Simulation summary

Calculations on CaAl2Cl8 in I4_1/acd, #142 with r²SCAN+rVV10 yield a calcium electric field gradient (Vzz) of 1.95 ×10²¹ V/m², a η of the EFG at Ca of 0.00, an abs(CQ) for Ca of 1.92 MHz, a highest Ca NQR frequency of 0.412 MHz, an aluminum electric field gradient (Vzz) of -1.07 ×10²¹ V/m² and a η of the EFG at Al of 0.48.

With r²SCAN+U, we obtain for Ca2ZnPuO6 in P2_1/c, #14 a calcium electric field gradient (Vzz) of -2.30 ×10²¹ V/m², a η of the EFG at Ca of 0.55, an abs(CQ) for Ca of 2.27 MHz, a highest Ca NQR frequency of 0.471 MHz, a zinc electric field gradient (Vzz) of 3.93 ×10²¹ V/m² and a η of the EFG at Zn of 0.14.

With r²SCAN+rVV10, we obtain for BaCu2Sb4 in Fddd, #70 a barium electric field gradient (Vzz) of 7.53 ×10²¹ V/m², a η of the EFG at Ba of 0.07, an abs(CQ) for Ba of 42.9 MHz, a highest Ba NQR frequency of 21.5 MHz, a copper electric field gradient (Vzz) of 2.23 ×10²¹ V/m² and a η of the EFG at Cu of 0.17.

With r²SCAN, we obtain for Hf2RuAl3 in R-3m, #166 a hafnium electric field gradient (Vzz) of 1.68 ×10²¹ V/m², a η of the EFG at Hf of 0.00, an abs(CQ) for Hf of 137 MHz, a highest Hf NQR frequency of 29.4 MHz, a ruthenium electric field gradient (Vzz) of 4.18 ×10²¹ V/m² and a η of the EFG at Ru of 0.00.

With r²SCAN, we obtain for YRhCu2 in I4/mmm, #139 an yttrium electric field gradient (Vzz) of 0.22 ×10²¹ V/m², a η of the EFG at Y of 0.00, a rhodium electric field gradient (Vzz) of -18.2 ×10²¹ V/m², a η of the EFG at Rh of 0.00, a copper electric field gradient (Vzz) of 0.63 ×10²¹ V/m² and a η of the EFG at Cu of 0.00.

With r²SCAN+rVV10, we obtain for C12H8F3N3O in P-1, #2 an oxygen electric field gradient (Vzz) of -15.7 ×10²¹ V/m², a η of the EFG at O of 0.12, an abs(CQ) for O of 9.72 MHz and a highest O NQR frequency of 2.91 MHz.

Calculations on CaCoIrAs2 in I-4m2 with r²SCAN yield an arsenic electric field gradient (Vzz) of 9.84 ×10²¹ V/m², a η of the EFG at As of 0.03, an abs(CQ) for As of 74.0 MHz and a highest As NQR frequency of 37.0 MHz.

With r²SCAN+rVV10, we obtain for C6H8N4O6S2 in C2/c, #15 a sulfur electric field gradient (Vzz) of 0.90 ×10²¹ V/m², a η of the EFG at S of 0.51, an abs(CQ) for S of 1.52 MHz and a highest S NQR frequency of 0.791 MHz.

Calculations on KAgPuCl6 in P-31c, #163 with r²SCAN+U yield a potassium electric field gradient (Vzz) of -0.51 ×10²¹ V/m², a η of the EFG at K of 0.34, an abs(CQ) for K of 0.744 MHz, a highest K NQR frequency of 0.379 MHz, a silver electric field gradient (Vzz) of 1.23 ×10²¹ V/m² and a η of the EFG at Ag of 0.40.

Calculations on TiTaRh in C2/m with r²SCAN yield a titanium electric field gradient (Vzz) of 1.22 ×10²¹ V/m², a η of the EFG at Ti of 0.13, an abs(CQ) for Ti of 7.28 MHz, a highest Ti NQR frequency of 1.56 MHz, a tantalum electric field gradient (Vzz) of 9.38 ×10²¹ V/m² and a η of the EFG at Ta of 0.03.

With r²SCAN+rVV10, we obtain for CsCuCrTe2Se in P2_1/m, #11 a selenium electric field gradient (Vzz) of -5.33 ×10²¹ V/m² and a η of the EFG at Se of 0.05.

With r²SCAN+rVV10, we obtain for C10H16F6N10O2Si in P-1 a silicon electric field gradient (Vzz) of 1.60 ×10²¹ V/m², a η of the EFG at Si of 0.99, an oxygen electric field gradient (Vzz) of -13.1 ×10²¹ V/m², a η of the EFG at O of 0.81, an abs(CQ) for O of 8.08 MHz and a highest O NQR frequency of 2.21 MHz.

With r²SCAN, we obtain for SrCaLaBiO6 in P-4n2, #118 a bismuth electric field gradient (Vzz) of -4.98 ×10²¹ V/m², a η of the EFG at Bi of 0.00, an abs(CQ) for Bi of 50.8 MHz and a highest Bi NQR frequency of 8.46 MHz.

Calculations on Ac2RuO6 in P2_1/c, #14 with r²SCAN yield an actinium electric field gradient (Vzz) of -18.0 ×10²¹ V/m², a η of the EFG at Ac of 0.49, a ruthenium electric field gradient (Vzz) of -7.93 ×10²¹ V/m², a η of the EFG at Ru of 0.85, an abs(CQ) for Ru of 88.2 MHz and a highest Ru NQR frequency of 23.9 MHz.

With r²SCAN, we obtain for RuRhAl2 in P4/mmm, #123 an aluminum electric field gradient (Vzz) of 0.09 ×10²¹ V/m², a η of the EFG at Al of 0.00, an abs(CQ) for Al of 0.336 MHz and a highest Al NQR frequency of 0.101 MHz.

With r²SCAN, we obtain for TaNi9Sb2 in P4/mmm a tantalum electric field gradient (Vzz) of 4.56 ×10²¹ V/m², a η of the EFG at Ta of 0.00, an abs(CQ) for Ta of 350 MHz, a highest Ta NQR frequency of 74.9 MHz, an antimony electric field gradient (Vzz) of 2.66 ×10²¹ V/m² and a η of the EFG at Sb of 0.00.

With r²SCAN, we obtain for Fe4Zn in Fmmm a zinc electric field gradient (Vzz) of -3.68 ×10²¹ V/m², a η of the EFG at Zn of 0.40, an abs(CQ) for Zn of 10.8 MHz and a highest Zn NQR frequency of 3.16 MHz.

With r²SCAN, we obtain for FeNiP in P4/nmm, #129 an iron electric field gradient (Vzz) of -1.42 ×10²¹ V/m², a η of the EFG at Fe of 0.00, a nickel electric field gradient (Vzz) of -2.04 ×10²¹ V/m², a η of the EFG at Ni of 0.00, an abs(CQ) for Ni of 7.98 MHz and a highest Ni NQR frequency of 3.99 MHz.

With r²SCAN, we obtain for ScMn2Ge2 in I4/mmm, #139 a scandium electric field gradient (Vzz) of -1.19 ×10²¹ V/m², a η of the EFG at Sc of 0.40, an abs(CQ) for Sc of 6.34 MHz, a highest Sc NQR frequency of 1.34 MHz, a manganese electric field gradient (Vzz) of 1.49 ×10²¹ V/m² and a η of the EFG at Mn of 0.34.

Calculations on TlMnH2Cl8 in C2/m with r²SCAN+U+rVV10 yield a hydrogen electric field gradient (Vzz) of 1.34 ×10²¹ V/m², a η of the EFG at H of 0.11, an abs(CQ) for H of 0.093 MHz and a highest H NQR frequency of 0.072 MHz.

Calculations on Ti11Co4Al9 in Cmmm with r²SCAN yield a cobalt electric field gradient (Vzz) of 6.15 ×10²¹ V/m², a η of the EFG at Co of 0.09, an abs(CQ) for Co of 62.4 MHz and a highest Co NQR frequency of 13.4 MHz.

With r²SCAN, we obtain for La3Pd2Si3 in Cmcm, #63 a palladium electric field gradient (Vzz) of 18.3 ×10²¹ V/m², a η of the EFG at Pd of 0.06, an abs(CQ) for Pd of 292 MHz and a highest Pd NQR frequency of 87.7 MHz.

With r²SCAN, we obtain for SrMgPtZn2 in Imm2, #44 a strontium electric field gradient (Vzz) of 5.32 ×10²¹ V/m², a η of the EFG at Sr of 0.30, an abs(CQ) for Sr of 39.2 MHz, a highest Sr NQR frequency of 6.49 MHz, a magnesium electric field gradient (Vzz) of 0.93 ×10²¹ V/m² and a η of the EFG at Mg of 0.95.

Calculations on AcZnSnH in P3m1, #156 with r²SCAN yield an actinium electric field gradient (Vzz) of 9.89 ×10²¹ V/m², a η of the EFG at Ac of 0.00, a zinc electric field gradient (Vzz) of 2.12 ×10²¹ V/m², a η of the EFG at Zn of 0.00, an abs(CQ) for Zn of 6.24 MHz and a highest Zn NQR frequency of 1.87 MHz.

Calculations on NiCuZnAl in P4mm, #99 with r²SCAN yield an aluminum electric field gradient (Vzz) of 0.21 ×10²¹ V/m², a η of the EFG at Al of 0.00, an abs(CQ) for Al of 0.760 MHz and a highest Al NQR frequency of 0.228 MHz.

Calculations on K3GdTe2O9 in P6_3/mmc, #194 with r²SCAN yield a gadolinium electric field gradient (Vzz) of 1.49 ×10²¹ V/m², a η of the EFG at Gd of 0.00, an abs(CQ) for Gd of 45.7 MHz, a highest Gd NQR frequency of 22.9 MHz, a tellurium electric field gradient (Vzz) of 2.55 ×10²¹ V/m² and a η of the EFG at Te of 0.00.

With r²SCAN+rVV10, we obtain for ordered Rb0.5K0.5MgP in P4mm, #99 a rubidium electric field gradient (Vzz) of -0.66 ×10²¹ V/m², a η of the EFG at Rb of 0.00, an abs(CQ) for Rb of 2.13 MHz, a highest Rb NQR frequency of 1.06 MHz, a potassium electric field gradient (Vzz) of 0.53 ×10²¹ V/m² and a η of the EFG at K of 0.00.

Calculations on CaYAg2 in P4/mmm, #123 with r²SCAN yield a silver electric field gradient (Vzz) of -1.04 ×10²¹ V/m² and a η of the EFG at Ag of 0.00.

With r²SCAN+rVV10, we obtain for K2AgPbCl5 in Cmc21 a silver electric field gradient (Vzz) of 10.5 ×10²¹ V/m², a η of the EFG at Ag of 0.46, a lead electric field gradient (Vzz) of 5.20 ×10²¹ V/m² and a η of the EFG at Pb of 0.65.

With r²SCAN, we obtain for Ti3Cu4In2 in P-3m1, #164 an indium electric field gradient (Vzz) of -4.20 ×10²¹ V/m², a η of the EFG at In of 0.00, an abs(CQ) for In of 78.4 MHz and a highest In NQR frequency of 13.1 MHz.

Calculations on TiNiAl2 in P4/mmm, #123 with r²SCAN yield a titanium electric field gradient (Vzz) of 3.12 ×10²¹ V/m², a η of the EFG at Ti of 0.00, an abs(CQ) for Ti of 18.6 MHz, a highest Ti NQR frequency of 3.99 MHz, a nickel electric field gradient (Vzz) of 1.65 ×10²¹ V/m² and a η of the EFG at Ni of 0.00.

With r²SCAN, we obtain for Ta2Ru3Pt2 in C2/m, #12 a tantalum electric field gradient (Vzz) of 6.20 ×10²¹ V/m², an abs(CQ) for Ta of 475 MHz and a highest Ta NQR frequency of 96.6 MHz.